Within PET-MAD-S 1.6 (machine-learned potential), La2CF2 in P-3m1 is found to have a unit cell volume (5 atoms) of 90.34 Å³ and a volume per atom of 18.07 Å³.